First-principles data

formula & symmetry & case & method & lowest optical-branch frequency at the BZ center (negative for an imaginary mode) [cm-1] \\
\hline
rhombohedral Pt$_{2}$PdSb$_{2}$ & R-3m & -1% strain applied along the [1-100] axis & PET-OMat-S (machine-learned potential) & 59.18 \\